Simulation summary

When SnPbTeO₆ in No. 163 is calculated with HSE, the calculated energy gap is 3.24 eV.